DFT results

Ti7Pt3 (space group C2/m); DFT-r2SCAN; theoretical band gap: 0.00 eV
Sr3FeO4F (space group I4/mcm); r2SCAN+U; formation energy relative to the convex hull: 12 meV/atom; ρ: 5.07 g/cm3
Sr2Pd5In4 (space group Fmmm); DFT-r2SCAN; unscreened free-carrier plasma energy ħω_p: 3.39 eV; lowest unscreened intraband plasma energy over electric-field directions: 2.80 eV; energy of the lowest-lying plasmon: 9.03 eV; plasmonic figure of merit −ε′/ε″ at 633 nm: 0.61; solar absorptivity of the opaque material: 38 %; luminous transmittance of a 10 nm thick film: 40 %
K3TcO4 (space group Pmn21); DFT-r2SCAN; m_e*: 9.70 m₀
K3Y2BiS6 (space group C2/m); r2SCAN+rVV10; K 3p orbital occupancy per atom: 6.0; occupied K 3p band center relative to the valence band maximum: -12.86 eV; Y 4d orbital occupancy per atom: 1.7; Bi 6s orbital occupancy per atom: 2.0; occupied Bi 6s band center relative to the valence band maximum: -9.30 eV; Bi 6p orbital occupancy per atom: 2.1
Mn3PbGe2 (space group P6/mmm); DFT-PBEsol; net magnetic moment μ: 0.95 μB/atom
Y3C (space group Immm); r2SCAN+rVV10 (remark: without LO-TO splitting); maximum zone-center phonon frequency (no LO-TO splitting): 380 cm^-1
MgIn2As2 (space group P63/mmc); DFT-r2SCAN; unscreened free-carrier plasma energy ħω_p: 1.85 eV; lowest unscreened intraband plasma energy over electric-field directions: 1.54 eV; energy of the lowest-lying plasmon: 0.58 eV; interband transition threshold: 1.14 eV; extent of the optically clear region above the plasmon energy: 0.56 eV; solar absorptivity of the opaque material: 60 %
CsKUSe4 (space group Cmcm); r2SCAN+rVV10; mean Cs Bader volume: 38.5 Å3; mean K Bader volume: 24.8 Å3; mean U Bader volume: 18.5 Å3; mean Se Bader volume: 40.1 Å3
BaCaSn2 (space group Cmcm); DFT-r2SCAN; C44: 15.2 GPa; C55: 32.9 GPa; C66: 24.7 GPa
SbGaO3 (space group Pm-3m); DFT-PBEsol; bulk elastic modulus: 191 GPa
Si0.78Y0.22O0.37N1.01 glass; r2SCAN with HSE06's shift (remark: a learned potential made the glass); theoretical Tauc gap energy E_T: 4.424 eV; real part of the refractive index at 633 nm: 2.025
RhIrB (space group P21/m); DFT-r2SCAN; unscreened free-carrier plasma energy ħω_p: 6.12 eV; lowest unscreened intraband plasma energy over electric-field directions: 4.78 eV; plasmonic figure of merit −ε′/ε″ at 633 nm: 0.33; solar absorptivity of the opaque material: 34 %; luminous transmittance of a 10 nm thick film: 22 %; hyperbolic bandwidth: 0.00 eV
LiAgYCl5 (space group C2/c); r2SCAN+rVV10; splitting of the top two valence bands: 0.05 eV
BaNiRu2O8 (space group C2/m); r2SCAN+U; Ba 5p orbital occupancy per atom: 5.9; occupied Ba 5p band center relative to the valence band maximum: -12.13 eV; Ni 3d orbital occupancy per atom: 8.2; occupied Ni 3d band center relative to the valence band maximum: -3.62 eV; Ru 4d orbital occupancy per atom: 5.4; occupied Ru 4d band center relative to the valence band maximum: -5.76 eV
V12RhGe3 (space group Pmmm); DFT-r2SCAN; unscreened plasma frequency: 2.31 eV; Fermi-surface rms average of v_F: 1.65 ×10⁵ m/s; ρ_0 × λ: 16.7 ×10⁻¹⁶ Ω m²; smallest intraband plasma frequency: 2.14 eV; maximum plasma frequency: 2.47 eV; resistivity–mean free path product along the best axis: 14.0 ×10⁻¹⁶ Ω m²
Sc3Zr3MnSb2 (space group P-62m); DFT-r2SCAN; formation enthalpy: -0.57 eV/atom
InAlS2 (space group P-1); PET-OMat-S+D3(BJ) (machine-learned potential); volume per atom: 23.2 Å^3/atom
cubic barium difluoride, vacant barium site (VBa), in the growth that favours it most; r2SCAN with HSE06 band edges (remark: further charges may be stable); formation energy (charge -1, Fermi level at VBM): 4.69 eV; formation energy (charge -2, Fermi level at VBM): 7.68 eV
indium orthoniobate (space group C2/m), vacant oxygen site (VO), site 4i at 0.13 0 0.99; DD-RSH-CAM; ε(0/+2) − E_v: 4.02 eV; E_c − ε(0/+2): 2.47 eV; ε(-1/0) − E_v: 4.64 eV; E_c − ε(-1/0): 1.86 eV
SrMgAgSi2 (space group I-4m2); DFT-PBEsol (remark: without LO-TO splitting); maximum zone-center phonon frequency (no LO-TO splitting): 413 cm^-1
CuIrSiS4 (space group Imma), holes; r2SCAN+SOC (remark: The undoped crystal's own electrons and holes change the coefficient by 10 μV/K or more up to 10¹⁸ per cm³ at 900 K, and the second set's often at heavier doping and lower temperature too. Those values hang on the gap, and on giving electrons and holes the same relaxation time. r2SCAN usually makes a gap too narrow. HSE06 gives these bands a gap of 2.05 eV); Seebeck coefficient at 900 K and a carrier concentration of 1e+18 cm⁻³: 800 uV/K; Seebeck coefficient at 900 K and a carrier concentration of 1e+19 cm⁻³: 613 uV/K; Seebeck coefficient at 900 K and a carrier concentration of 1e+20 cm⁻³: 414 uV/K; Seebeck coefficient at 900 K and a carrier concentration of 1e+21 cm⁻³: 217 uV/K
ScHfCuGa (space group F-43m); DFT-r2SCAN; distance between the nearest hafnium and copper atoms: 2.84 angstrom; distance between the nearest scandium and copper atoms: 2.84 angstrom; distance between the nearest scandium and gallium atoms: 2.84 angstrom
Sr2BiSbS5 (space group Cmc21), 121Sb Mössbauer resonance; r2SCAN+rVV10; isomer shift (IS) at the Sb site relative to InSb: -7.48 mm/s; quadrupole coupling eQV_zz at the Sb site: 2.93 mm/s; V_zz(Sb): -6.69 ×10²¹ V/m²; electric field gradient asymmetry η at the antimony nucleus: 0.85
Mg2Zn6SeSTe6 (space group Cm); DFT-PBEsol; m_e*: 0.11 m₀
NpS2Cl2 (space group C2/m); r2SCAN+rVV10; mean Np Bader volume: 18.2 Å3; mean S Bader volume: 27.0 Å3; mean Cl Bader volume: 29.3 Å3
Mn5Ga2Al (space group I4/mmm); v2-sregTM (remark: not the ground state); near-Fermi-level density of states (DOS, window half-width ≈ 0.2 eV): 0.554 states/eV per atom; spin polarization around the Fermi energy: -41.78 %; maximum site-projected spin moment: 2.315 μB
TiCu9 (space group C2/m); DFT-r2SCAN; hyperbolic bandwidth: 0.00 eV; absorptive part ε_2 of the interband dielectric function averaged from 800 to 2500 nm: 46
Sr8Au2Zn (space group C2/m); DFT-r2SCAN; total spin magnetic moment with spin-orbit coupling: 0.24 μB per formula unit
CrPd5 (space group P-62m); DFT-r2SCAN; largest magnetic moment from the spin density integrated over an atomic sphere: 3.31 μB
2H-tungsten(IV) sulfide, complex of a vacant tungsten site and chlorine on the sulfur site (VW–ClS); DFT-r2SCAN; binding energy of the complex for (Cl_S-Va_W)^0 from Cl_S^+1 + Va_W^-1 (positive if bound): 1.77 eV; binding energy of the complex for (Cl_S-Va_W)^-1 from Cl_S^+1 + Va_W^-2 (positive if bound): 2.25 eV; binding energy of the complex for (Cl_S-Va_W)^-2 from Cl_S^0 + Va_W^-2 (positive if bound): 2.44 eV
zinc tin antimonide (space group I-42d), cadmium on the zinc site (CdZn), 1 in 8; SCAN; theoretical HOMO-LUMO gap: 0.000 eV